According to DFT-HSE06, SrInON [P6$_3$mc] has a theoretical band gap of 1.8 eV. Experimentally, AlN (F-43m) has a band gap of 5.34 eV (zincblende). At the GW (G₀W₀@PBE) level, AlN [F-43m] shows a theoretical band gap of 4.7 eV.